Computed values

- a-Nb28.57O71.43 (at.%), interstitial Cu (Cu_i), averaged over sites: HSE (remark: this method missed its lab check; a learned potential made the glass; often inside a band) vertical level above valence band (charge +2 to +3) -0.24 eV, vertical level below conduction band (charge +2 to +3) 4.54 eV
- Ru2CuAg3 in Amm2, No. 38, +1.5% biaxial strain in (001), no Poisson relaxation: GGA-PBEsol density of states within about 0.2 eV of the Fermi level 1.193 states/eV per atom, largest spin moment on one atom 0.000 μB, energy relative to the unstrained cell 8.052 meV/atom, mean in-plane stress, positive in tension 5.734 GPa
- GaLaSe2 in Pm, No. 6: r²SCAN and r²SCAN+rVV10 electronic permittivity 11.7, ionic permittivity 9.25, refractive index 3.42, birefringence 0.417, reflectance below the gap 0.300, electronic polarisability 18.3 Å³ per formula unit
- InAlCa in I4/mmm, No. 139: r²SCAN+SOC density of states within about 0.2 eV of the Fermi level 0.466 states/eV per atom
- Al3Ni2Sc in P63/mmc, No. 194, Zn at the Ni position (Zn_Ni), 1-in-16 replacement: LDA (remark: doubtful: it includes the strain energy of another functional's geometry) substitution energy 1.24 eV
- SrBiIn2O6 in R3: r²SCAN shifted to the HSE06 gap refractive index at 589 nm (across c) 2.44, refractive index at 589 nm (along c) 2.23
- CeLi2Rb2O4 in C2/m, No. 12: r²SCAN hole mass (normal to the bc plane) 3.1 m_e, hole mass (along b) 9.1 m_e, hole mass (along c) 14 m_e
- Ru2NiTlO8 in C2/m, No. 12: r²SCAN+U states at the Fermi level per eV per atom of its element (Tl 6s) 0.060, states at the Fermi level per eV per atom of its element (Tl 6p) 0.049, states at the Fermi level per eV per atom of its element (Ni 3d) 0.14, states at the Fermi level per eV per atom of its element (Ru 4d) 0.61, states at the Fermi level per eV per atom of its element (O 2p) 0.24